Simulation summary

Calculations on Ba2BN2I (R-3m, #166) with DFT (LDA) (remark: doubtful) yield a harmonic mean of the directional hole effective masses of 1.652 m_e.